Computed values

| crystal | symmetry | functional | result | observed |
|---|---|---|---|---|
| russellite Bi2WO6 | - | r2SCAN meta-GGA | ρ 9.29 g/cm³; E_coh 5.13 eV/atom | density = 9.5 g/cm³ |
| MnZr2NS2 | P-3m1 | r²SCAN+rVV10 | ρ 5.64 g/cm³; energy relative to the most stable decomposition products 105 meV/atom; E_coh 5.97 eV/atom; density of states at the Fermi energy 0.36 per eV per atom | - |
| LiClO4 | Cmcm | r2SCAN meta-GGA | ρ 2.59 g/cm³; energy relative to the most stable decomposition products 65 meV/atom; E_coh 3.02 eV/atom | LiClO4 (orthorhombic, Pnma): density = 2.43 g/cm³ (293 K) |
| Na4Fe2O5 | C2/m | r2SCAN meta-GGA | ρ 3.09 g/cm³; energy relative to the most stable decomposition products 134 meV/atom; E_coh 4.11 eV/atom | - |
| HfRu11 | P-62m | r2SCAN meta-GGA | ρ 12.73 g/cm³; energy relative to the most stable decomposition products 112 meV/atom; E_coh 6.33 eV/atom; density of states at the Fermi energy 1.00 per eV per atom | - |
| AuSnAs | C2 | r2SCAN meta-GGA | ρ 8.59 g/cm³; energy relative to the most stable decomposition products -11 meV/atom; E_coh 3.28 eV/atom | - |
| Zn(OH)2 | P212121 | r²SCAN+rVV10 | ρ 3.21 g/cm³; energy relative to the most stable decomposition products 8 meV/atom; E_coh 3.71 eV/atom | density = 3.05 g/cm³ (288 to 298 K) |
| Pt5TlSi | P4/mmm | r2SCAN meta-GGA | ρ 17.63 g/cm³; energy relative to the most stable decomposition products 15 meV/atom; E_coh 5.40 eV/atom; density of states at the Fermi energy 0.43 per eV per atom | - |
| BaIBr | P3m1 | rev-vdW-DF2 | ρ 4.21 g/cm³; energy relative to the most stable decomposition products 153 meV/atom | BaIBr (Pnma): density = 5.2 g/cm³ (single crystal, Eu-doped) |
| orthorhombic TiNiSi | Pnma | r2SCAN meta-GGA | ρ 5.76 g/cm³; energy relative to the most stable decomposition products -82 meV/atom; E_coh 5.52 eV/atom; density of states at the Fermi energy 0.12 per eV per atom | - |
| MgMnF6 | R-3 | r2SCAN meta-GGA | ρ 3.43 g/cm³; energy relative to the most stable decomposition products -88 meV/atom; E_coh 4.40 eV/atom | density = 3.39 g/cm³ (LiSbF6 type, X-ray density) |
| Li3Be4Si4 | I4/mmm | r2SCAN meta-GGA | ρ 1.89 g/cm³; energy relative to the most stable decomposition products 110 meV/atom; E_coh 3.52 eV/atom; density of states at the Fermi energy 0.16 per eV per atom | - |
| UCo2Ge2 | I4/mmm | r2SCAN meta-GGA | ρ 10.39 g/cm³; energy relative to the most stable decomposition products -89 meV/atom; E_coh 4.94 eV/atom; density of states at the Fermi energy 0.49 per eV per atom | - |
| Mg2RhH5 | I4mm | r2SCAN meta-GGA | ρ 3.63 g/cm³; energy relative to the most stable decomposition products 13 meV/atom; E_coh 2.94 eV/atom | - |
| Na3AuO2 | Ibam | r2SCAN meta-GGA | ρ 5.70 g/cm³; energy relative to the most stable decomposition products -45 meV/atom; E_coh 3.26 eV/atom | - |
| CeAgSi | P-62m | r2SCAN meta-GGA | ρ 6.98 g/cm³; energy relative to the most stable decomposition products 38 meV/atom; E_coh 4.36 eV/atom; density of states at the Fermi energy 0.32 per eV per atom | - |
| RbCa(OH)3 | R3 | optB86b-vdW | ρ 2.86 g/cm³ | - |
| Si2SBr2 | C2/m | r²SCAN+rVV10 | ρ 2.90 g/cm³; energy relative to the most stable decomposition products 75 meV/atom; E_coh 3.73 eV/atom | - |
| W2Co5Al3 | R-3m | r2SCAN meta-GGA | ρ 9.95 g/cm³; energy relative to the most stable decomposition products 44 meV/atom; E_coh 5.31 eV/atom; density of states at the Fermi energy 0.34 per eV per atom | - |
| Tl2Pt3Se4 | P2/m | r²SCAN+rVV10 | ρ 10.34 g/cm³; energy relative to the most stable decomposition products 76 meV/atom; E_coh 4.15 eV/atom | - |
| ordered K0.6Na0.4MnO2 | Pmmn | r²SCAN+U+rVV10 | ρ 4.13 g/cm³; energy relative to the most stable decomposition products 10 meV/atom | - |
| LaHfBO5 | C2 | DFT (PBE) | ρ 6.41 g/cm³; energy relative to the most stable decomposition products 97 meV/atom; E_coh 7.19 eV/atom | - |
| TmNi2Ge2 | I4/mmm | r2SCAN meta-GGA | ρ 9.24 g/cm³; energy relative to the most stable decomposition products -33 meV/atom; density of states at the Fermi energy 0.59 per eV per atom | - |
| MnNi6AlH | F-43m | r2SCAN meta-GGA | ρ 7.96 g/cm³; energy relative to the most stable decomposition products 34 meV/atom; E_coh 4.40 eV/atom; density of states at the Fermi energy 0.58 per eV per atom | - |
| NpGeAs | P21/m | r2SCAN meta-GGA | ρ 9.07 g/cm³; energy relative to the most stable decomposition products 143 meV/atom; E_coh 4.48 eV/atom; density of states at the Fermi energy 0.16 per eV per atom | - |
| ordered K0.5Na1.5BaO2 | Cmme | r2SCAN meta-GGA | ρ 4.09 g/cm³; energy relative to the most stable decomposition products 116 meV/atom; E_coh 3.73 eV/atom | - |
| TeSeO4 | Cc | r²SCAN+rVV10 | ρ 4.77 g/cm³; energy relative to the most stable decomposition products 61 meV/atom; E_coh 3.66 eV/atom | density = 4.927 g/cm³ (X-ray diffraction) |
| Nb2ZnSi | I4/mcm | r2SCAN meta-GGA | ρ 7.34 g/cm³; energy relative to the most stable decomposition products 262 meV/atom; E_coh 5.05 eV/atom; density of states at the Fermi energy 0.68 per eV per atom | - |
| Zn2GaPS2 | Imm2 | r²SCAN+rVV10 | ρ 4.16 g/cm³; energy relative to the most stable decomposition products 42 meV/atom; E_coh 3.46 eV/atom | - |
| RbSnBr3 | Cmcm | r²SCAN+rVV10 | ρ 4.29 g/cm³; energy relative to the most stable decomposition products 18 meV/atom; E_coh 3.06 eV/atom | - |
| KAuCl3 | C2/m | r²SCAN+rVV10 | ρ 4.18 g/cm³; energy relative to the most stable decomposition products 10 meV/atom; E_coh 2.96 eV/atom | - |
| Ba2FeO3 | P1 | r²SCAN+U | ρ 5.69 g/cm³; energy relative to the most stable decomposition products 159 meV/atom | - |